Computed values

Crystal & Symmetry & Case & Method & Result \\
\hline
CsBiS2 & R3m & on the lattice of CsBiSe2 & DFT (PBEsol) & bulk modulus 23 GPa \\
Fe₃W₂Ge & No. 194 & - & r2SCAN+rVV10 & mass density 13.01 g/cm3; formation energy ΔE_cp relative to the most competing phases 53 meV per atom; cohesive energy 5.95 eV per atom; DOS(E_F) 0.47 per eV per atom \\
Ca2Ag5Zn12 & R-3m & - & r2SCAN meta-GGA & N_3d(E_F) of Ca in states/(eV·Ca atom) 0.67; N_4d(E_F) of Ag in states/(eV·Ag atom) 0.037; N_3d(E_F) of Zn in states/(eV·Zn atom) 0.006 \\
hexagonal niobium diboride & - & - & WC & electronic DOS in a window of about ±0.2 eV centered on the Fermi energy 0.341 states/eV per atom; ⟨v_F⟩ 8.208 10⁵ m/s \\
TiGeO₄ & No. 119 & conduction electrons & HSE06+SOC & maximum PF/τ at room temperature 12 ×10¹⁰ W/(m K² s); maximum PF/τ at 600 K 23 ×10¹⁰ W/(m K² s); maximum PF/τ at 900 K 33 ×10¹⁰ W/(m K² s) \\
Mg2C3 & C2/m & - & r2SCAN shifted to the HSE06 gap & calculated offset of the absorption onset above the band gap 0.81 eV; threshold energy for direct absorption of 10 per micrometer 3.55 eV; direct contribution to the absorption coefficient at 589 nm 0.00 per μm; photovoltaic efficiency limit of a 0.5 μm film from direct optical transitions 2.3 % \\
MnFeB2 & Pmn21 & - & r2SCAN meta-GGA & elastic stiffness constant C11 515 GPa; elastic stiffness constant C12 152 GPa; elastic stiffness constant C13 111 GPa; elastic stiffness constant C22 385 GPa; elastic stiffness constant C23 96.0 GPa; elastic stiffness constant C33 439 GPa \\
MnNaCs₂ClF₅ & No. 107 & - & HSE06 hybrid DFT & average volume per atom 20 A^3/atom \\